Calculated properties

Q: What does HSE06+D3 give for ZrTi$_{3}$F$_{8}$ (R3m)?
A: The volume is 12 Å³ per atom.

Q: What does r²SCAN+rVV10 give for PuBrCl$_{3}$ (Cmcm)?
A: The volume is 30 Å³ per atom.

Task: estimate the r²SCAN+rVV10 result for Ca(AsF$_{6}$)$_{2}$ (P$\bar{4}$m2).
Answer: volume 14 Å³ per atom

Task: estimate the r²SCAN result for Pd7SnSi2 (I4/mmm).
Answer: volume 16 Å³ per atom